{"compound": "La3BiSb2", "space_group": "Immm, no. 71", "method": "HSE06", "bandgap calculated with spin–orbit coupling (SOC) [eV]": 0.00}
{"compound": "Sc3BiSb2", "space_group": "Immm", "method": "HSE06", "bandgap calculated with spin–orbit coupling (SOC) [eV]": 0.00}
{"compound": "BaSb3", "space_group": "C2/m, no. 12", "method": "r2SCAN+rVV10", "bandgap calculated with spin–orbit coupling (SOC) [eV]": 0.00}
{"compound": "PdRh2Te6", "space_group": "C2/m, no. 12", "method": "r2SCAN+rVV10", "bandgap calculated with spin–orbit coupling (SOC) [eV]": 0.00}
{"compound": "Pt2PdGe", "space_group": "Fmmm", "method": "HSE06", "bandgap calculated with spin–orbit coupling (SOC) [eV]": 0.00}
{"compound": "TaV2Pd8", "space_group": "C2/m", "method": "r²SCAN", "bandgap calculated with spin–orbit coupling (SOC) [eV]": 0.00}
{"compound": "HfZr2Co4As4", "space_group": "Pm, no. 6", "method": "r²SCAN", "bandgap calculated with spin–orbit coupling (SOC) [eV]": 0.00}
{"compound": "HfTaCo4", "space_group": "F-43m", "method": "r²SCAN", "bandgap calculated with spin–orbit coupling (SOC) [eV]": 0.00}
{"compound": "NiIr", "space_group": "Pnma, no. 62", "method": "r²SCAN", "bandgap calculated with spin–orbit coupling (SOC) [eV]": 0.00}
{"compound": "VPd3Au12", "space_group": "P4/mmm, no. 123", "method": "r²SCAN", "bandgap calculated with spin–orbit coupling (SOC) [eV]": 0.00}
{"compound": "LiMgAuSn", "space_group": "F-43m, no. 216", "method": "HSE06", "bandgap calculated with spin–orbit coupling (SOC) [eV]": 0.00}
{"compound": "Li2CaAu2As2", "space_group": "R-3m", "method": "HSE06", "bandgap calculated with spin–orbit coupling (SOC) [eV]": 0.00}